Calculated properties

Boltzmann equation in PET-OMat, on a structure that the potential relaxed and DFT didn't predicts that FeGeO3F (space group Amm2) (temperature: 300, grain: 20) has a mean lattice thermal conductivity in grains of 20 nm at 300 K by the Boltzmann equation in a learned potential of 7.36 W/(m K).